Computed values

- rhombohedral HgZnSe2 in R-3m: DFT-PBE unit-cell volume (hexagonal axes) 262.9 Å³, number of formula units Z 3
- rhombohedral sodium niobate (NaNbO3) in R-3c: r2SCANh unit cell volume (hexagonal axes, 60 atoms) 774.6 Å³
- rhombohedral Sc2SnSb in R-3m: OFR2 unit-cell volume (hexagonal axes, Z = 3) 298.2 Å³
- triclinic Li2VP2O7 in P-1: r2SCAN+U conventional cell volume 263.0 Å³, number of atoms in the cell 24
- rhombohedral Ag3AuSe2 in R32: DFT-PBEsol cell volume (hexagonal axes, 18 atoms) 443.6 Å³, volume per atom 24.65 Å³
- orthorhombic NaBiSe2 in Fdd2: r2SCAN+rVV10 unit cell volume 848.0 Å³, number of atoms in the cell 32, volume per atom 26.50 Å³
- cubic Hf3SnO8 in P-43m: SevenNet-l3i5 (machine-learned potential) unit cell volume (Z = 1) 135.5 Å³
- trigonal GeBi2Sb2Te7 in P-3m1: rev-vdW-DF2 conventional cell volume 391.5 Å³, number of atoms in the cell 12
- HfSnS2Te2 in Imma: DFT-PBEsol unit cell volume (24 atoms) 638.9 Å³, volume per atom 26.62 Å³
- orthorhombic Cs10Pd3Pt2 in Immm: DFT-PBE cell volume 1483 Å³, number of atoms in the cell 30
- triclinic Cu7Al2O10 in P-1: r2SCAN+U+rVV10 unit cell volume (Z = 2) 381.5 Å³
- monoclinic YSb3Te6 in P2_1/m: r2SCAN+rVV10 unit cell volume (Z = 2) 666.0 Å³
- triclinic Tl8Si3Te3Se7 in P1: r2SCAN+rVV10 conventional cell volume 656.7 Å³, number of formula units Z 1, volume per atom 31.27 Å³
- tetragonal Sr2HfZrO6 in I4/m: DFT-PBEsol unit cell volume 271.8 Å³, number of formula units Z 2
- rhombohedral Ru4GeSi3 in R3: DFT-PBEsol unit cell volume (hexagonal axes) 317.2 Å³, number of formula units Z 3
- SrSn2P2 in P63/mmc: DFT (r2SCAN) unit cell volume (Z = 2) 316.4 Å³, volume per atom 31.64 Å³
- GaAl2AsP2 in Cm: DFT-PBEsol unit cell volume 253.4 Å³, number of formula units Z 2
- trigonal ReFePt in P3m1: WC (remark: not the ground state) volume of the conventional unit cell (Z = 1) 40.82 Å³
- Hf5TaRu6 in Immm: DFT (r2SCAN) volume of the conventional unit cell 399.1 Å³, number of atoms in the cell 24, volume per atom 16.63 Å³
- trigonal tin dioxide (SnO2) in P3_121: SevenNet-l3i5 (machine-learned potential) unit cell volume (Z = 3) 162.2 Å³, volume per atom 18.02 Å³
- orthorhombic barium metavanadate (BaV2O6) in C222: HISS cell volume V (54 atoms) 845.2 Å³
- B6N5P in R3: PET-OMat-S (machine-learned potential) cell volume (hexagonal axes, 36 atoms) 247.9 Å³
- NbAgRu in P63/mmc: rVV10 unit-cell volume 101.3 Å³, number of atoms in the cell 6
- orthorhombic BaInNb2N5 in Pna2_1: DFT (r2SCAN) unit cell volume 632.5 Å³, number of atoms in the cell 36
- CSe2 in P-3m1: DFT (LDA) volume of the conventional unit cell (Z = 1) 47.00 Å³
- L12 Ag3Au in Pm-3m: EAM (force field) volume of the conventional unit cell (Z = 1) 67.25 Å³, volume per atom 16.81 Å³
- orthorhombic Hf3InC in Cmcm: PET-OMat-S (machine-learned potential) volume of the conventional unit cell 370.2 Å³, number of atoms in the cell 20, volume per atom 18.51 Å³
- orthorhombic Mn3FeNi2Al6 in Cmmm: DFT (r2SCAN) (remark: doubtful) conventional cell volume (24 atoms) 301.1 Å³, volume per atom 12.55 Å³
- Cu2MgHfO4 in Pnnm: DFT (r2SCAN) unit cell volume 199.7 Å³, number of atoms in the cell 16
- orthorhombic TiPN3 in Amm2: AM05 volume of the conventional unit cell (10 atoms) 127.3 Å³
- orthorhombic ordered Fe2Sb0.5As0.5 in Imma: vdW-DF2 unit-cell volume (24 atoms) 400.4 Å³
- tetragonal Cd2SeTe in P-4m2: Stillinger-Weber (force field) unit cell volume 122.9 Å³, number of formula units Z 1, volume per atom 30.73 Å³